{"compound": "LiMgGa2", "space_group": "F-43m", "method": "r²SCAN+rVV10", "total magnetic moment [μB per formula unit]": 0.00}
{"compound": "TlLaTe2", "space_group": "Fm-3m, cubic", "method": "r²SCAN+rVV10", "total magnetic moment [μB per formula unit]": 0.00}
{"compound": "Li2BiSbS4", "space_group": "R-3m, rhombohedral", "method": "r²SCAN+rVV10", "total magnetic moment [μB per formula unit]": 0.00}
{"compound": "FeBiO4", "space_group": "Cmmm", "method": "DFT-HSE06", "remark": "other calculations of this phase find no net moment", "total magnetic moment [μB per formula unit]": 5.00}
{"compound": "Ca2ScTaO6", "space_group": "P21/c", "method": "DFT-r2SCAN", "total magnetic moment [μB per formula unit]": 0.00}
{"compound": "Mn2FeTaO6", "space_group": "R3, rhombohedral", "method": "DFT-r2SCAN", "remark": "other calculations of this phase find no net moment", "total magnetic moment [μB per formula unit]": 5.0}
{"compound": "In2RuO5", "space_group": "P-3c1", "method": "DFT-r2SCAN", "remark": "the magnetic order is undecided", "total magnetic moment [μB per formula unit]": 2.0}
{"compound": "ErMg", "space_group": "Pm-3m", "method": "DFT-r2SCAN", "remark": "4f moments left out", "total magnetic moment [μB per formula unit]": 0.00}
{"compound": "Zr2Ge3", "space_group": "Imma, orthorhombic", "method": "DFT-r2SCAN", "total magnetic moment [μB per formula unit]": 0.00}
{"compound": "NiTcSb2O6", "space_group": "C2/c, monoclinic", "method": "r²SCAN+U", "remark": "the magnetic order is undecided", "total magnetic moment [μB per formula unit]": 0.00}
{"compound": "Bi3Sb2Br2F13", "space_group": "Cc", "method": "r²SCAN+D4", "total magnetic moment [μB per formula unit]": 0.00}
{"compound": "europium(III) vanadate", "space_group": "I4_1/amd, tetragonal", "method": "RPBE", "total magnetic moment [μB per formula unit]": 6.0}
{"compound": "Cu2HgSiSe4", "space_group": "Pmn21", "method": "DFT-HSE06", "total magnetic moment [μB per formula unit]": 0.00}
{"compound": "Ti4V2Ag3O13", "space_group": "C2/m", "method": "DFT-r2SCAN", "remark": "another spin order may be lower", "total magnetic moment [μB per formula unit]": 2.99}
{"compound": "Y12Co5Bi", "space_group": "Immm, orthorhombic", "method": "DFT-r2SCAN", "remark": "the magnetic order is undecided", "total magnetic moment [μB per formula unit]": 0.00}
{"compound": "Ti3Fe3Si2B", "space_group": "P-62m, hexagonal", "method": "DFT-r2SCAN", "total magnetic moment [μB per formula unit]": 0.00}
{"compound": "Gd2PdGa10", "space_group": "I4/mmm, tetragonal", "method": "PBE+U", "total magnetic moment [μB per formula unit]": 0.00}
{"compound": "NaPd3N", "space_group": "Pm-3m, cubic", "method": "DFT-r2SCAN", "total magnetic moment [μB per formula unit]": 0.00}
{"compound": "Mg3CdZnTe5", "space_group": "R3m", "method": "DFT-r2SCAN", "total magnetic moment [μB per formula unit]": 0.00}
{"compound": "Li6SrSi", "space_group": "R-3m", "method": "DFT-r2SCAN", "total magnetic moment [μB per formula unit]": 0.00}
{"compound": "Rh3Ag2In", "space_group": "P4/mmm, tetragonal", "method": "PBEsol+SOC", "remark": "another spin order may be lower", "total magnetic moment [μB per formula unit]": 1.23}
{"compound": "Pd9Ni2Au", "space_group": "P4/mmm", "method": "DFT (LDA)", "remark": "another spin order may be lower", "total magnetic moment [μB per formula unit]": 2.69}
{"compound": "CsCoFeO4", "space_group": "P6_3, hexagonal", "method": "r²SCAN+U", "total magnetic moment [μB per formula unit]": 0.00}
{"compound": "cementite-type Cr3C", "method": "DFT-r2SCAN", "total magnetic moment [μB per formula unit]": 0.03}